Simulation summary

Q: What does r2SCAN give for Ta8NiC4S8 (R-3m) (remark: doubtful)?
A: The unit cell volume (hexagonal axes) is 965.9 Å³, the number of formula units Z is 3 and the volume per atom is 15.33 Å³.

Q: What does CHGNet 0.3.0 (machine-learned potential) give for 2H-aluminium phosphide?
A: The unit cell volume is 83.64 Å³ and the number of atoms in the cell is 4.

Task: estimate the PET-OMAD-S (machine-learned potential) result for rhombohedral CdIn (R-3m, #166).
Answer: unit cell volume (hexagonal axes, Z = 3) 140.0 Å³

Q: What does MS2 give for cubic Zr<sub>6</sub>Os<sub>7</sub>Ga<sub>16</sub> (Fm-3m, #225)?
A: The unit cell volume is 1865 Å³, the number of formula units Z is 4 and the volume per atom is 16.08 Å³.

Q: What does r2SCAN give for orthorhombic Be<sub>2</sub>BrF<sub>3</sub> (Ama2, #40)?
A: The unit cell volume is 386.4 Å³, the number of atoms in the cell is 24 and the volume per atom is 16.10 Å³.

Task: estimate the PBEsol result for cubic Mo<sub>6</sub>GaAl (Pm-3, #200).
Answer: unit cell volume 119.0 Å³, number of formula units Z 1 and volume per atom 14.88 Å³

Task: estimate the r2SCAN result for orthorhombic Y<sub>2</sub>Cu<sub>2</sub>Sn (Cmmm, #65).
Answer: unit cell volume (10 atoms) 212.4 Å³ and volume per atom 21.24 Å³

Q: What does PET-OMat-S (machine-learned potential) give for orthorhombic FeCo<sub>3</sub> (Pmmm, #47)?
A: The unit cell volume is 44.30 Å³ and the number of formula units Z is 1.

Task: estimate the r2SCAN result for orthorhombic LaY<sub>3</sub>Si<sub>4</sub> (Amm2, #38).
Answer: unit cell volume (Z = 2) 364.5 Å³

Task: estimate the r²SCAN+D3(BJ) result for ScCdInO4 (R3m).
Answer: unit cell volume (hexagonal axes, Z = 3) 285.8 Å³

Q: What does HSE06 give for TiIrRhCu (F-43m)?
A: The unit cell volume (16 atoms) is 217.9 Å³.

Q: What does HSE06 give for KBi2NbO6 (P-3)?
A: The unit cell volume is 207.1 Å³, the number of atoms in the cell is 10 and the volume per atom is 20.71 Å³.